Simulation summary

| compound | symmetry | functional | remark | result |
|---|---|---|---|---|
| monoclinic NaAu$_2$Ga$_2$ intermetallic | C2/m | r²SCAN | - | conventional cell volume 599.1 Å³; number of formula units Z 6; volume per atom 19.97 Å³ |
| trigonal H$_2$Cd$_2$O$_3$ | P-3m1 | HSE06+D3(BJ) | - | unit cell volume 75.68 Å³; number of formula units Z 1 |
| cubic tantalum gallium fluoride (TaGaF$_6$) | Fm-3m | MS-PBEl | - | unit-cell volume (Z = 4) 774.0 Å³ |
| monoclinic MnV$_2$O$_6$ | - | r²SCAN+U | - | unit cell volume 203.0 Å³; number of formula units Z 2 |
| tetragonal LaCu$_2$Au intermetallic | P4/mmm | HSE | - | unit cell volume 84.05 Å³; number of formula units Z 1 |
| CIN | Pmmn | PET-OMat-S+D3(BJ) (machine-learned potential) | - | volume of the conventional unit cell (Z = 2) 154.9 Å³ |
| hexagonal sodium strontium nitride (NaSr$_3$N) | P6$_3$/mmc | r²SCAN+rVV10 | - | cell volume 363.8 Å³; number of atoms in the cell 10 |
| PbO2 | Fm-3m | HSE | - | unit cell volume 146.3 Å³; number of formula units Z 4 |
| monoclinic ordered Ga$_{0.2}$In$_{0.8}$P$_{0.4}$Sb$_{0.6}$ | Cm | GGA-PBEsol | - | cell volume V (20 atoms) 592.7 Å³ |
| orthorhombic Y$_4$Co$_3$Ga intermetallic | Pmm2 | r²SCAN | doubtful | unit-cell volume (Z = 1) 172.6 Å³ |
| tetragonal FePt$_2$Ni intermetallic | P4/mmm | r²SCAN | - | conventional cell volume 54.10 Å³; number of atoms in the cell 4 |
| rhombohedral zinc lead fluoride (ZnPbF$_6$) | R-3 | GGA-PBEsol | - | cell volume (hexagonal axes) 343.2 Å³; number of atoms in the cell 24 |
| tetragonal barium tungsten copper oxide (Ba$_2$WCuO$_6$) | I4/mmm | SevenNet-0 (machine-learned potential) | - | unit-cell volume 282.7 Å³; number of atoms in the cell 20 |
| tetragonal calcium iron ruthenium arsenide (CaFeRuAs$_2$) | I-4m2 | r²SCAN | - | cell volume V (Z = 2) 184.8 Å³ |
| γ-TeO$_2$ | - | MACE-MPA-0 (machine-learned potential) | - | cell volume V 203.7 Å³; number of atoms in the cell 12 |
| orthorhombic TaPd$_2$ intermetallic | Fmmm | HISS | - | cell volume V 187.3 Å³; number of formula units Z 4; volume per atom 15.61 Å³ |
| orthorhombic cesium gold bismuth phosphide (Cs$_4$Au$_2$BiP) | Amm2 | HSE | - | unit-cell volume (16 atoms) 651.1 Å³ |
| tetragonal cesium lithium selenide (CsLiSe) | P4/nmm | r²SCAN+rVV10 | - | unit cell volume (Z = 2) 169.8 Å³ |
| orthorhombic calcium gallium sulfide (CaGa$_2$S$_4$) | Cccm | GGA-PBEsol | - | cell volume (Z = 4) 603.3 Å³ |
| 6H-BaFeO3 | P63/mmc | r²SCAN+U | - | cell volume V (30 atoms) 385.2 Å³ |
| VW3S4Se4 | Imm2 | HSE06+D3(BJ) | - | conventional cell volume 423.8 Å³; number of atoms in the cell 24; volume per atom 17.66 Å³ |
| Zr4NiPd | I422 | HSE | - | volume of the unit cell (12 atoms) 230.4 Å³ |
| orthorhombic V$_3$Mo$_2$Sn intermetallic | Cmmm | GGA-PBEsol | - | unit cell volume (Z = 2) 177.8 Å³ |
| cubic VSc intermetallic | Pm-3m | GGA-PBE | not the ground state | volume of the unit cell 39.11 Å³; number of formula units Z 1 |